{"formula": "KOsTeO₆", "sg": "P312", "xc": "r²SCAN", "Vzz(O) [×10²¹ V/m²]": 9.25, "EFG asymmetry parameter η at the O site": 0.80, "magnitude of CQ(O) [MHz]": 5.73, "position of the highest-frequency peak in the oxygen NQR spectrum [MHz]": 1.57}
{"formula": "HfV₃O₉", "sg": "Cc", "xc": "r2SCAN+U", "Vzz(Hf) [×10²¹ V/m²]": -3.81, "EFG asymmetry parameter η at the Hf site": 0.52, "magnitude of CQ(Hf) [MHz]": 310, "position of the highest-frequency peak in the hafnium NQR spectrum [MHz]": 64.6}
{"formula": "Cs7NbIn3As5", "sg": "P-1", "xc": "r2SCAN+rVV10", "Vzz(Nb) [×10²¹ V/m²]": -2.16, "EFG asymmetry parameter η at the Nb site": 0.15, "magnitude of CQ(Nb) [MHz]": 16.7, "position of the highest-frequency peak in the niobium NQR spectrum [MHz]": 2.79}
{"formula": "Ba₂Sr₆PdPt", "sg": "Fm3̄m", "xc": "r²SCAN", "Vzz(Ba) [×10²¹ V/m²]": 0.00, "Vzz(Sr) [×10²¹ V/m²]": -8.03, "EFG asymmetry parameter η at the Sr site": 0.00, "magnitude of CQ(Sr) [MHz]": 59.2, "position of the highest-frequency peak in the strontium NQR spectrum [MHz]": 9.87, "Vzz(Pd) [×10²¹ V/m²]": 0.00}
{"formula": "Na₅SrNbP₄", "sg": "Cc", "xc": "r²SCAN", "Vzz(Sr) [×10²¹ V/m²]": -4.99, "EFG asymmetry parameter η at the Sr site": 0.05, "magnitude of CQ(Sr) [MHz]": 36.8, "position of the highest-frequency peak in the strontium NQR spectrum [MHz]": 6.13, "Vzz(Nb) [×10²¹ V/m²]": -1.68, "EFG asymmetry parameter η at the Nb site": 0.49}
{"formula": "U₂RhC₂", "sg": "I4/mmm", "xc": "r²SCAN", "Vzz(Rh) [×10²¹ V/m²]": -19.1, "EFG asymmetry parameter η at the Rh site": 0.00, "Vzz(C) [×10²¹ V/m²]": 0.35, "EFG asymmetry parameter η at the C site": 0.00}
{"formula": "Zr₃Zn₃Ga", "sg": "Imm2", "xc": "r²SCAN", "Vzz(Ga) [×10²¹ V/m²]": 6.38, "EFG asymmetry parameter η at the Ga site": 0.06, "magnitude of CQ(Ga) [MHz]": 26.4, "position of the highest-frequency peak in the gallium NQR spectrum [MHz]": 13.2}
{"formula": "Ce₃B₂N₄", "sg": "Immm", "xc": "r²SCAN", "Vzz(B) [×10²¹ V/m²]": 1.76, "EFG asymmetry parameter η at the B site": 0.24, "magnitude of CQ(B) [MHz]": 1.73, "position of the highest-frequency peak in the boron NQR spectrum [MHz]": 0.874, "Vzz(N) [×10²¹ V/m²]": 1.76, "EFG asymmetry parameter η at the N site": 0.58}
{"formula": "Mg2Pt3O8", "sg": "C2/m", "xc": "r²SCAN", "Vzz(Mg) [×10²¹ V/m²]": 0.48, "EFG asymmetry parameter η at the Mg site": 0.60, "magnitude of CQ(Mg) [MHz]": 2.33, "position of the highest-frequency peak in the magnesium NQR spectrum [MHz]": 0.658}
{"formula": "CaNiP2O7", "sg": "P-1", "xc": "r2SCAN+U", "Vzz(Ca) [×10²¹ V/m²]": 3.68, "EFG asymmetry parameter η at the Ca site": 0.23, "magnitude of CQ(Ca) [MHz]": 3.63, "position of the highest-frequency peak in the calcium NQR spectrum [MHz]": 0.774, "Vzz(Ni) [×10²¹ V/m²]": 0.79, "EFG asymmetry parameter η at the Ni site": 0.95}
{"formula": "YZnSn₂", "sg": "P4/mmm", "xc": "r²SCAN", "Vzz(Sn) [×10²¹ V/m²]": 19.1, "EFG asymmetry parameter η at the Sn site": 0.45}
{"formula": "Ag6ZnIn", "sg": "R-3", "xc": "r²SCAN", "Vzz(Ag) [×10²¹ V/m²]": -5.15, "EFG asymmetry parameter η at the Ag site": 0.26, "Vzz(Zn) [×10²¹ V/m²]": 2.10, "EFG asymmetry parameter η at the Zn site": 0.00, "magnitude of CQ(Zn) [MHz]": 6.18, "position of the highest-frequency peak in the zinc NQR spectrum [MHz]": 1.86}
{"formula": "CsHfPS₅", "sg": "P1̄", "xc": "r2SCAN+rVV10", "Vzz(Cs) [×10²¹ V/m²]": -2.28, "EFG asymmetry parameter η at the Cs site": 0.37, "magnitude of CQ(Cs) [MHz]": 0.190, "position of the highest-frequency peak in the cesium NQR spectrum [MHz]": 0.040, "Vzz(Hf) [×10²¹ V/m²]": 7.77, "EFG asymmetry parameter η at the Hf site": 0.73}
{"formula": "SrHgF₆", "sg": "R3̄m", "xc": "r²SCAN", "Vzz(Sr) [×10²¹ V/m²]": 0.79, "EFG asymmetry parameter η at the Sr site": 0.00, "magnitude of CQ(Sr) [MHz]": 5.81, "position of the highest-frequency peak in the strontium NQR spectrum [MHz]": 0.969, "Vzz(F) [×10²¹ V/m²]": 20.2, "EFG asymmetry parameter η at the F site": 0.25}
{"formula": "Ni3As2Se2", "sg": "C2/m", "xc": "r²SCAN", "Vzz(As) [×10²¹ V/m²]": 7.66, "EFG asymmetry parameter η at the As site": 0.60, "magnitude of CQ(As) [MHz]": 57.6, "position of the highest-frequency peak in the arsenic NQR spectrum [MHz]": 30.5, "Vzz(Se) [×10²¹ V/m²]": -15.0, "EFG asymmetry parameter η at the Se site": 0.37}
{"formula": "Zr₃Ir₄", "sg": "R3̄", "xc": "r²SCAN", "Vzz(Zr) [×10²¹ V/m²]": -5.07, "EFG asymmetry parameter η at the Zr site": 0.61, "magnitude of CQ(Zr) [MHz]": 21.6, "position of the highest-frequency peak in the zirconium NQR spectrum [MHz]": 6.09}
{"formula": "Li₂AuSn₂", "sg": "I4₁/amd", "xc": "r²SCAN", "Vzz(Li) [×10²¹ V/m²]": -0.07, "EFG asymmetry parameter η at the Li site": 0.96, "magnitude of CQ(Li) [MHz]": 0.070, "position of the highest-frequency peak in the lithium NQR spectrum [MHz]": 0.040, "Vzz(Sn) [×10²¹ V/m²]": 9.48, "EFG asymmetry parameter η at the Sn site": 0.72}
{"formula": "YbCoGa5", "sg": "P4/mmm", "xc": "r²SCAN", "Vzz(Co) [×10²¹ V/m²]": -1.11, "EFG asymmetry parameter η at the Co site": 0.00, "magnitude of CQ(Co) [MHz]": 11.3, "position of the highest-frequency peak in the cobalt NQR spectrum [MHz]": 2.42}
{"formula": "K₂BiNpO₆", "sg": "Fm3̄m", "xc": "r²SCAN", "Vzz(K) [×10²¹ V/m²]": 0.00, "Vzz(Bi) [×10²¹ V/m²]": 0.00, "Vzz(Np) [×10²¹ V/m²]": 0.00, "Vzz(O) [×10²¹ V/m²]": 5.96, "EFG asymmetry parameter η at the O site": 0.00, "magnitude of CQ(O) [MHz]": 3.69}
{"formula": "C7H10Cl3NO4", "sg": "P31", "xc": "r2SCAN+rVV10", "Vzz(N) [×10²¹ V/m²]": 2.78, "EFG asymmetry parameter η at the N site": 0.85, "magnitude of CQ(N) [MHz]": 1.38, "position of the highest-frequency peak in the nitrogen NQR spectrum [MHz]": 1.32}
{"formula": "Sr₆Ge₂NF", "sg": "Fm3̄m", "xc": "r2SCAN+rVV10", "Vzz(Sr) [×10²¹ V/m²]": -5.56, "EFG asymmetry parameter η at the Sr site": 0.00, "magnitude of CQ(Sr) [MHz]": 41.0, "position of the highest-frequency peak in the strontium NQR spectrum [MHz]": 6.83, "Vzz(Ge) [×10²¹ V/m²]": 0.00, "Vzz(N) [×10²¹ V/m²]": 0.00}
{"formula": "LaPtCu", "sg": "P-6m2", "xc": "r²SCAN", "Vzz(La) [×10²¹ V/m²]": -3.86, "EFG asymmetry parameter η at the La site": 0.00, "magnitude of CQ(La) [MHz]": 19.2, "position of the highest-frequency peak in the lanthanum NQR spectrum [MHz]": 4.12, "Vzz(Cu) [×10²¹ V/m²]": 7.18, "EFG asymmetry parameter η at the Cu site": 0.00}
{"formula": "Na₂Sc₂TcO₆", "sg": "C2/m", "xc": "r²SCAN", "Vzz(Na) [×10²¹ V/m²]": -0.84, "EFG asymmetry parameter η at the Na site": 0.26, "magnitude of CQ(Na) [MHz]": 2.12, "position of the highest-frequency peak in the sodium NQR spectrum [MHz]": 1.07, "Vzz(Sc) [×10²¹ V/m²]": 3.10, "EFG asymmetry parameter η at the Sc site": 0.19}
{"formula": "LaMg₂MnN₄", "sg": "Pmn2₁", "xc": "r²SCAN", "Vzz(La) [×10²¹ V/m²]": 10.2, "EFG asymmetry parameter η at the La site": 0.04, "magnitude of CQ(La) [MHz]": 50.9, "position of the highest-frequency peak in the lanthanum NQR spectrum [MHz]": 10.9, "Vzz(Mg) [×10²¹ V/m²]": -0.96, "EFG asymmetry parameter η at the Mg site": 0.73}
{"formula": "Zr2Fe15Al2", "sg": "R-3m", "xc": "r²SCAN", "Vzz(Zr) [×10²¹ V/m²]": 6.65, "EFG asymmetry parameter η at the Zr site": 0.00, "magnitude of CQ(Zr) [MHz]": 28.3, "position of the highest-frequency peak in the zirconium NQR spectrum [MHz]": 8.49, "Vzz(Al) [×10²¹ V/m²]": 0.98, "EFG asymmetry parameter η at the Al site": 0.00}
{"formula": "LiBaCeTe₃", "sg": "Cmcm", "xc": "r2SCAN+rVV10", "Vzz(Li) [×10²¹ V/m²]": -0.034, "EFG asymmetry parameter η at the Li site": 0.30, "magnitude of CQ(Li) [MHz]": 0.033, "position of the highest-frequency peak in the lithium NQR spectrum [MHz]": 0.017, "Vzz(Ba) [×10²¹ V/m²]": -3.50, "EFG asymmetry parameter η at the Ba site": 0.39}
{"formula": "Sr₂ZnGe₃", "sg": "P6₃/mmc", "xc": "r²SCAN", "Vzz(Sr) [×10²¹ V/m²]": 0.95, "EFG asymmetry parameter η at the Sr site": 0.00, "magnitude of CQ(Sr) [MHz]": 7.00, "position of the highest-frequency peak in the strontium NQR spectrum [MHz]": 1.17, "Vzz(Zn) [×10²¹ V/m²]": 11.5, "EFG asymmetry parameter η at the Zn site": 0.00}
{"formula": "CoSnTeO₆", "sg": "P3̄1c", "xc": "r2SCAN+U", "Vzz(Co) [×10²¹ V/m²]": 8.43, "EFG asymmetry parameter η at the Co site": 0.00, "magnitude of CQ(Co) [MHz]": 85.6, "position of the highest-frequency peak in the cobalt NQR spectrum [MHz]": 18.3, "Vzz(Sn) [×10²¹ V/m²]": 7.91, "EFG asymmetry parameter η at the Sn site": 0.00}
{"formula": "HfTaW", "sg": "Imma", "xc": "r²SCAN", "Vzz(Hf) [×10²¹ V/m²]": 1.16, "EFG asymmetry parameter η at the Hf site": 0.48, "magnitude of CQ(Hf) [MHz]": 94.8, "position of the highest-frequency peak in the hafnium NQR spectrum [MHz]": 19.8, "Vzz(Ta) [×10²¹ V/m²]": -7.59, "EFG asymmetry parameter η at the Ta site": 0.30}
{"formula": "CaY₂Ga₂", "sg": "P4/mbm", "xc": "r²SCAN", "Vzz(Y) [×10²¹ V/m²]": 5.85}
{"formula": "Ti₂ZnN", "sg": "R3̄m", "xc": "r²SCAN", "Vzz(Ti) [×10²¹ V/m²]": 2.17, "EFG asymmetry parameter η at the Ti site": 0.00, "magnitude of CQ(Ti) [MHz]": 13.0, "position of the highest-frequency peak in the titanium NQR spectrum [MHz]": 2.78, "Vzz(Zn) [×10²¹ V/m²]": -9.37, "EFG asymmetry parameter η at the Zn site": 0.00}
{"formula": "CaRhO₃", "sg": "P6₃22", "xc": "r²SCAN", "Vzz(Ca) [×10²¹ V/m²]": -0.62, "EFG asymmetry parameter η at the Ca site": 0.02, "magnitude of CQ(Ca) [MHz]": 0.608, "position of the highest-frequency peak in the calcium NQR spectrum [MHz]": 0.130, "Vzz(Rh) [×10²¹ V/m²]": 4.45, "EFG asymmetry parameter η at the Rh site": 0.02}